Computed values

Ag2B2Se3S in C2, electrons by r²SCAN + SOC → 600 K Seebeck coefficient when doped to 1e+18 carriers per cubic centimeter -444 uV/K, 600 K Seebeck coefficient when doped to 1e+19 carriers per cubic centimeter -252 uV/K, 600 K Seebeck coefficient when doped to 1e+20 carriers per cubic centimeter -107 uV/K
Y₆C₂Bi₃ in I4/mmm, No. 139 by r²SCAN+rVV10 → real permittivity ε′ at 633 nm 11, imaginary permittivity ε″ at 633 nm 9.1
Ti₂ZnN MAX phase(10-10), terminated by Ti₂Zn over Ti₂Zn and, on the other side, terminated by 2 N over Ti₂Zn by r2SCAN → average surface energy 2.31 J m-2, tensile surface stress averaged over both faces and all in-plane directions -0.4 N/m
La₆AlTe₂(10-10) in P-62m, No. 189, 22.4 Å film by MS-PBEl → E_vac − E_F 2.80 eV